Crystal & Space group & Functional & Result \\
\hline
CoC$_{6}$H$_{2}$O$_{4}$N$_{2}$·4H$_{2}$O & C2/c & r2SCAN+rVV10 & conventional cell volume (108 atoms) 980.6 Å³ \\
Cr2TiO8 & C2/m & r2SCAN+rVV10 & volume of the conventional unit cell 287.1 Å³; number of atoms in the cell 22 \\
Co2 Fe3 Pd1 & P4/mmm & PET-OMat-S (machine-learned potential) & unit-cell volume 73.67 Å³; number of formula units Z 1 \\
Ag2 O6 Si1 Te1 & R3 & r2SCAN+rVV10 & unit cell volume (hexagonal axes, Z = 3) 363.8 Å³; volume per atom 12.13 Å³ \\